| Compound | Space group | Theory | Result |
|---|---|---|---|
| rubidium titanium vanadium chloride (Rb2TiVCl6) | No. 164 | r2SCAN+U | cell volume V 270.8 Å³; number of formula units Z 1 |
| In2Ga2As3Sb | No. 6 | PET-MAD-S 1.6 (machine-learned potential) | cell volume V 216.3 Å³; number of formula units Z 1 |
| TaCo4Ge5 | P4/mmm | PET-OMat-S (machine-learned potential) | volume of the conventional unit cell 133.4 Å³; number of formula units Z 1 |
| sodium gallium oxide (NaGaO2) | No. 166 | r2SCAN | conventional cell volume (hexagonal axes) 122.4 Å³; number of formula units Z 3 |
| gallium aluminum arsenide (Ga6AlAs7) | No. 160 | PET-OMAD-S (machine-learned potential) | cell volume (hexagonal axes, 42 atoms) 955.4 Å³ |
| Zr2TiSnS6Se2 | No. 8 | HSE06+D3(BJ) | cell volume V (24 atoms) 515.1 Å³; volume per atom 21.46 Å³ |
| calcium germanide (CaGe) | No. 63 | PBEsol | conventional cell volume (8 atoms) 192.1 Å³ |
| NaSrTa2O6 | Cmmm | PBEsol | cell volume 250.6 Å³; number of formula units Z 2 |
| Ag2O3 | Fdd2 | vdW-DF2 | cell volume 561.2 Å³; number of formula units Z 8 |
| Ba2TiRuO6 | P4/mmm | MACE-MPA-0 (machine-learned potential) | volume of the conventional unit cell (10 atoms) 133.0 Å³ |
| Ga6P3AsSb2 | No. 156 | HSE06 | unit-cell volume 282.1 Å³; number of atoms in the cell 12 |
| ScBAs2 | No. 8 | PBE | volume of the conventional unit cell 420.8 Å³; number of formula units Z 6 |
| MgHf3Mo intermetallic | No. 143 | r2SCAN | unit cell volume 1573 Å³; number of formula units Z 15 |
| Fe5O3F7 | No. 1 | r2SCAN+U | cell volume V (30 atoms) 344.1 Å³ |
| Mg2Cu intermetallic | No. 70 | RPBE | volume of the unit cell 907.2 Å³; number of atoms in the cell 48 |
| Ca3Mg | Pm-3m | PBE | unit-cell volume 145.8 Å³; number of formula units Z 1 |
| Mo4C3 | R-3m | r2SCAN+SOC | volume of the unit cell (hexagonal axes) 239.9 Å³; number of formula units Z 3 |
| tantalum phosphide (TaP) | No. 109 | PBEsol | volume of the conventional unit cell (8 atoms) 123.5 Å³; volume per atom 15.44 Å³ |
| ZrCuGa | F-43m | PET-OMat-S (machine-learned potential) | volume of the conventional unit cell (12 atoms) 215.1 Å³ |
| rhodium platinum antimonide (RhPt3Sb8) | No. 148 | r2SCAN | conventional cell volume (hexagonal axes) 818.3 Å³; number of atoms in the cell 36 |
| Y2FeAl3 | R-3m | r2SCAN+rVV10 | cell volume (hexagonal axes, Z = 3) 346.6 Å³; volume per atom 19.25 Å³ |
| Ru3Co2Rh3 | Pmm2 | r2SCAN | unit cell volume (Z = 1) 104.8 Å³ |
| uranium silicide (USi3) | No. 221 | HSE06 | unit-cell volume 63.45 Å³; number of atoms in the cell 4 |
| tin phosphide (SnP2) | No. 65 | r2SCAN | cell volume V (6 atoms) 141.5 Å³ |
| TlSb3S5 | No. 14 | r2SCAN+rVV10 | cell volume V 928.1 Å³; number of atoms in the cell 36; volume per atom 25.78 Å³ |
| HfPd intermetallic | No. 11 | HSE06 | unit cell volume 74.21 Å³; number of formula units Z 2 |
| strontium cobalt zirconium oxide (SrCo2ZrO6) | No. 123 | PET-MAD-S 1.6 (machine-learned potential) | cell volume (10 atoms) 100.9 Å³ |
| magnesium zinc oxide (Mg3Zn2O5) | No. 12 | r2SCAN | unit cell volume 189.3 Å³; number of formula units Z 2 |
| KCl | F-43m | PBE | conventional cell volume (8 atoms) 353.5 Å³ |
| K2CdSiTe4 | I-42m | PET-OMAD-S (machine-learned potential) | conventional cell volume 509.3 Å³; number of formula units Z 2 |
| scandium indium nitride (Sc2InN3) | No. 164 | PET-MAD-S 1.6 (machine-learned potential) | volume of the unit cell (Z = 1) 70.17 Å³ |
| cesium cadmium arsenide (CsCd4As3) | No. 123 | r2SCAN | conventional cell volume (8 atoms) 224.6 Å³ |